## intermetallic Ti₃Co₂Ni₂Be₅ (C2/m, #12)
PBEsol results
volume of the unit cell (24 atoms): 255.6 Å³

## fcc elemental ruthenium
PBEsol results
unit cell volume (4 atoms): 53.49 Å³

## intermetallic Sc₅TiRu₆ (Immm, #71)
r²SCAN results
unit cell volume: 382.3 Å³
number of formula units Z: 2
volume per atom: 15.93 Å³

## chalcopyrite CGSe
MACE-MPA-0 (machine-learned potential) results
volume of the unit cell: 363.2 Å³
number of atoms in the cell: 16

## barium calcium zirconium oxide (BaCaZr₂O₆) (Amm2, #38)
rigid-ion Morse (force field) results
unit cell volume: 288.9 Å³
number of formula units Z: 2

## HfTaGe (P4/nmm)
r2SCAN+SOC results
unit cell volume: 109.1 Å³
number of atoms in the cell: 6
volume per atom: 18.19 Å³

## sodium aluminum dioxide (P4₁2₁2, #92)
r²SCAN results
cell volume V: 199.0 Å³
number of atoms in the cell: 16
volume per atom: 12.43 Å³

## intermetallic Mn₃Al₂Bi (P4/nmm, #129)
r²SCAN results
cell volume: 219.4 Å³
number of atoms in the cell: 12